Simulation summary

CaLaAl2Si2 (calcium lanthanum aluminum silicide) (P-3m1) was studied in r²SCAN, where its lanthanum 5d occupation number per atom equals 2.2, its DOS-weighted average of E − E_F over occupied La 5d states equals -2.10 eV, its lanthanum 4f occupation number per atom equals 0.1, its DOS-weighted average of E − E_F over occupied La 4f states equals -1.83 eV, its aluminum 3p occupation number per atom equals 2.3 and its DOS-weighted average of E − E_F over occupied Al 3p states equals -3.40 eV.
MoCsHP2O9 (P21/c) was studied in r²SCAN, where its cesium 5p occupation number per atom equals 6.0, its VBM-referenced center of mass of the occupied Cs 5p partial DOS equals -5.36 eV, its molybdenum 4d occupation number per atom equals 3.4, its VBM-referenced center of mass of the occupied Mo 4d partial DOS equals -3.76 eV, its hydrogen 1s occupation number per atom equals 0.4 and its VBM-referenced center of mass of the occupied H 1s partial DOS equals -7.34 eV.
AsSe6IF6 (P2/c) was studied in r²SCAN+rVV10, where its iodine 5p occupation number per atom equals 4.8, its VBM-referenced center of mass of the occupied I 5p partial DOS equals -1.61 eV, its fluorine 2p occupation number per atom equals 5.6 and its VBM-referenced center of mass of the occupied F 2p partial DOS equals -4.49 eV.
Ti4ZnPN2 (P-6m2) was studied in r²SCAN, where its titanium 3d occupation number per atom equals 2.8, its DOS-weighted average of E − E_F over occupied Ti 3d states equals -2.61 eV, its zinc 3d occupation number per atom equals 9.9, its DOS-weighted average of E − E_F over occupied Zn 3d states equals -6.83 eV, its phosphorus 3p occupation number per atom equals 3.7 and its DOS-weighted average of E − E_F over occupied P 3p states equals -3.78 eV.
the V-W-Al compound V2W2Al (C2/m) was studied in r²SCAN, where its vanadium 3d occupation number per atom equals 3.9, its DOS-weighted average of E − E_F over occupied V 3d states equals -1.48 eV, its tungsten 5d occupation number per atom equals 5.0, its DOS-weighted average of E − E_F over occupied W 5d states equals -2.70 eV, its aluminum 3p occupation number per atom equals 2.5 and its DOS-weighted average of E − E_F over occupied Al 3p states equals -3.31 eV.
BaMnRuO6 (barium manganese ruthenium oxide) (P312) was studied in r²SCAN+U, where its barium 5p occupation number per atom equals 5.9, its VBM-referenced center of mass of the occupied Ba 5p partial DOS equals -11.05 eV, its manganese 3d occupation number per atom equals 4.8, its VBM-referenced center of mass of the occupied Mn 3d partial DOS equals -4.24 eV, its ruthenium 4d occupation number per atom equals 5.4 and its VBM-referenced center of mass of the occupied Ru 4d partial DOS equals -4.90 eV.
hexagonal BaCl2 was studied in r²SCAN+rVV10, where its barium 5p occupation number per atom equals 6.0, its VBM-referenced center of mass of the occupied Ba 5p partial DOS equals -10.39 eV, its chlorine 3p occupation number per atom equals 5.8 and its VBM-referenced center of mass of the occupied Cl 3p partial DOS equals -1.05 eV.
InVF6 (indium vanadium fluoride) (P-31c) was studied in r²SCAN+U, where its fluorine 2p occupation number per atom equals 5.6 and its VBM-referenced center of mass of the occupied F 2p partial DOS equals -4.59 eV.
BaCuAgAs2 (barium copper silver arsenide) (I-4m2) was studied in r²SCAN, where its barium 5p occupation number per atom equals 6.0, its DOS-weighted average of E − E_F over occupied Ba 5p states equals -13.84 eV, its copper 3d occupation number per atom equals 9.8, its DOS-weighted average of E − E_F over occupied Cu 3d states equals -2.87 eV, its silver 4d occupation number per atom equals 9.8 and its DOS-weighted average of E − E_F over occupied Ag 4d states equals -5.33 eV.
Within r²SCAN, the Fe-Ru-Pt compound Fe2RuPt8 (C2/m) is found to have an iron 3d occupation number per atom of 6.4, a DOS-weighted average of E − E_F over occupied Fe 3d states of -3.86 eV, a ruthenium 4d occupation number per atom of 7.1, a DOS-weighted average of E − E_F over occupied Ru 4d states of -2.92 eV, a platinum 5d occupation number per atom of 9.0 and a DOS-weighted average of E − E_F over occupied Pt 5d states of -3.57 eV.
La5MgRe3O16 (lanthanum magnesium rhenium oxide) (P-1) was studied in r²SCAN, where its oxygen 2p occupation number per atom equals 4.8 and its VBM-referenced center of mass of the occupied O 2p partial DOS equals -4.48 eV.
La3Ti2N6 (lanthanum titanium nitride) (I4/mmm) was studied in r²SCAN, where its nitrogen 2p occupation number per atom equals 4.0 and its DOS-weighted average of E − E_F over occupied N 2p states equals -2.11 eV.
Within r²SCAN, SrRuF6 (strontium ruthenium fluoride) (C2) is found to have a ruthenium 4d occupation number per atom of 5.5, a VBM-referenced center of mass of the occupied Ru 4d partial DOS of -4.03 eV, a fluorine 2p occupation number per atom of 5.6 and a VBM-referenced center of mass of the occupied F 2p partial DOS of -4.76 eV.
Sr2CaPtO6 (strontium calcium platinum oxide) (P21/c) was studied in r²SCAN, where its platinum 5d occupation number per atom equals 7.0, its DOS-weighted average of E − E_F over occupied Pt 5d states equals -5.28 eV, its oxygen 2p occupation number per atom equals 5.1 and its DOS-weighted average of E − E_F over occupied O 2p states equals -2.36 eV.
InOBr (Pmmn) was studied in r²SCAN+rVV10, where its indium 5s occupation number per atom equals 0.7, its VBM-referenced center of mass of the occupied In 5s partial DOS equals -4.72 eV, its indium 5p occupation number per atom equals 0.8, its VBM-referenced center of mass of the occupied In 5p partial DOS equals -2.63 eV, its oxygen 2p occupation number per atom equals 4.9 and its VBM-referenced center of mass of the occupied O 2p partial DOS equals -2.14 eV.
Within r²SCAN, the Y-Pd-Sn compound YPd2Sn2 (I4/mmm) is found to have a tin 5p occupation number per atom of 2.9 and a DOS-weighted average of E − E_F over occupied Sn 5p states of -3.14 eV.
Within r²SCAN+U, NaPuMoO4(SO4) (I-4) is found to have a sulfur 3p occupation number per atom of 1.2, a VBM-referenced center of mass of the occupied S 3p partial DOS of -8.44 eV, an oxygen 2p occupation number per atom of 4.8 and a VBM-referenced center of mass of the occupied O 2p partial DOS of -4.58 eV.
WV3Te7Se (R3m) was studied in r²SCAN+rVV10, where its tellurium 5p occupation number per atom equals 4.2, its DOS-weighted average of E − E_F over occupied Te 5p states equals -2.98 eV, its selenium 4p occupation number per atom equals 4.5 and its DOS-weighted average of E − E_F over occupied Se 4p states equals -3.24 eV.
SrHgPaCl6 (P-31c) was studied in r²SCAN+rVV10, where its mercury 5d occupation number per atom equals 10, its VBM-referenced center of mass of the occupied Hg 5d partial DOS equals -4.77 eV, its protactinium 6d occupation number per atom equals 2.1, its protactinium 5f occupation number per atom equals 1.8, its VBM-referenced center of mass of the occupied Pa 5f partial DOS equals -1.60 eV and its chlorine 3p occupation number per atom equals 5.4.
Within r²SCAN, Ca2Pt7ZnP3 (calcium platinum zinc phosphide) (I-4m2) is found to have a platinum 5d occupation number per atom of 9.0, a DOS-weighted average of E − E_F over occupied Pt 5d states of -3.74 eV, a zinc 3d occupation number per atom of 10, a DOS-weighted average of E − E_F over occupied Zn 3d states of -7.17 eV, a phosphorus 3p occupation number per atom of 3.8 and a DOS-weighted average of E − E_F over occupied P 3p states of -4.96 eV.
Within r²SCAN, Sm4Si2O7Se3 (I41/amd) is found to have a samarium 5d occupation number per atom of 1.4, a VBM-referenced center of mass of the occupied Sm 5d partial DOS of -3.75 eV, a silicon 3p occupation number per atom of 0.9, a VBM-referenced center of mass of the occupied Si 3p partial DOS of -6.41 eV, an oxygen 2p occupation number per atom of 5.0 and a VBM-referenced center of mass of the occupied O 2p partial DOS of -4.80 eV.
Within r²SCAN, AuSe2 (gold selenide) (Pma2) is found to have a gold 5d occupation number per atom of 9.4, a DOS-weighted average of E − E_F over occupied Au 5d states of -4.45 eV, a selenium 4p occupation number per atom of 4.3 and a DOS-weighted average of E − E_F over occupied Se 4p states of -3.79 eV.
Within r²SCAN+rVV10, the Ba-In-Bi compound BaInBi2 (P4/mmm) is found to have a barium 5p occupation number per atom of 6.0, a DOS-weighted average of E − E_F over occupied Ba 5p states of -13.67 eV, an indium 5s occupation number per atom of 1.7, a DOS-weighted average of E − E_F over occupied In 5s states of -4.71 eV, an indium 5p occupation number per atom of 1.8 and a bismuth 6s occupation number per atom of 1.8.
Within r²SCAN+rVV10, C16H24Mn2N2O10 (P-1) is found to have a nitrogen 2p occupation number per atom of 2.9, a VBM-referenced center of mass of the occupied N 2p partial DOS of -6.25 eV, a hydrogen 1s occupation number per atom of 0.6, a VBM-referenced center of mass of the occupied H 1s partial DOS of -6.61 eV, a manganese 3d occupation number per atom of 5.2 and a VBM-referenced center of mass of the occupied Mn 3d partial DOS of -2.27 eV.
TeSeO4 (Cc) was studied in r²SCAN, where its oxygen 2p occupation number per atom equals 4.8 and its VBM-referenced center of mass of the occupied O 2p partial DOS equals -3.12 eV.
TmCo6Ge6 (thulium cobalt germanide) (P6/mmm) was studied in r²SCAN, where its germanium 4p occupation number per atom equals 2.9 and its DOS-weighted average of E − E_F over occupied Ge 4p states equals -4.23 eV.
Within r²SCAN, the La-Ru-Rh-Ga compound LaRuRhGa2 (I-4m2) is found to have a rhodium 4d occupation number per atom of 8.4, a DOS-weighted average of E − E_F over occupied Rh 4d states of -2.50 eV, a gallium 4s occupation number per atom of 1.1, a DOS-weighted average of E − E_F over occupied Ga 4s states of -6.96 eV, a gallium 4p occupation number per atom of 2.1 and a DOS-weighted average of E − E_F over occupied Ga 4p states of -2.77 eV.
Within r²SCAN+U, CaTiF5 (calcium titanium fluoride) (C2/c) is found to have a titanium 3d occupation number per atom of 1.9, a VBM-referenced center of mass of the occupied Ti 3d partial DOS of -3.51 eV, a fluorine 2p occupation number per atom of 5.7 and a VBM-referenced center of mass of the occupied F 2p partial DOS of -5.54 eV.
B2 RhZr was studied in r²SCAN, where its zirconium 4d occupation number per atom equals 2.9, its DOS-weighted average of E − E_F over occupied Zr 4d states equals -3.06 eV, its rhodium 4d occupation number per atom equals 8.3 and its DOS-weighted average of E − E_F over occupied Rh 4d states equals -3.27 eV.
La2CoN2 (lanthanum cobalt nitride) (I4/mmm) was studied in r²SCAN, where its nitrogen 2p occupation number per atom equals 4.0 and its DOS-weighted average of E − E_F over occupied N 2p states equals -3.57 eV.
the Fr-Pb-Bi compound FrPbBi (Imm2) was studied in r²SCAN+rVV10, where its bismuth 6p occupation number per atom equals 3.4 and its VBM-referenced center of mass of the occupied Bi 6p partial DOS equals -1.78 eV.
Within r²SCAN, Na3UNp2N6 (sodium uranium neptunium nitride) (C2/m) is found to have a neptunium 5f occupation number per atom of 3.8, a VBM-referenced center of mass of the occupied Np 5f partial DOS of -1.36 eV, a nitrogen 2p occupation number per atom of 3.8 and a VBM-referenced center of mass of the occupied N 2p partial DOS of -3.02 eV.